Computed values

compound, space group, method, remark, ΔEf [eV atom⁻¹]
SnCsSb, P63mc, r2SCAN+rVV10, -, -0.45
AgLi3H4Se4, P2, PET-OMAD-S (machine-learned potential), doubtful: it relaxed to a cell whose proportions differ from the given one's by over 8%, -0.48